crystal & symmetry & method & result \\
\hline
KYbP2O7 & P21/c & r²SCAN shifted to the HSE06 gap & n∞ 1.51; clamped-ion dielectric permittivity ε(∞) 2.27; refractive index at 589 nm 1.51; long-wavelength birefringence 0.014; refractive-index anisotropy at 589 nm 0.015; Abbe number Vd 93 \\
potassium hexabromoselenate (K2SeBr6) & Fm-3m & r²SCAN+rVV10 shifted to the HSE06 gap & n∞ 2.35; clamped-ion dielectric permittivity ε(∞) 5.54; refractive index at 589 nm 2.70; E_onset (direct absorption, α = 1/μm) 2.64 eV; calculated onset–gap separation (E_onset − E_gap) 0.37 eV; E_onset (direct absorption, α = 10/μm) 2.68 eV \\